DFT results

Mn2FeN3 [P-3m1] was studied in r2SCAN, where its crystal density equals 5.44 g cm⁻³, its E_hull (compound itself excluded from the hull) equals 46 meV per atom, its atomization energy per atom equals 4.64 eV/atom and its DOS at the Fermi level equals 0.19 per eV per atom.